Calculated properties

monoclinic Ag2In2TeSe3 (No. 5), Te vacancy
functional: DD-RSH-CAM
remark: further charges may be stable
transition level above valence band (+2/0): 0.40 eV
transition level below conduction band (+2/0): 0.86 eV

tetragonal La2IrIn8 (No. 123)
functional: PBEsol+SOC
highest phonon energy: 22 meV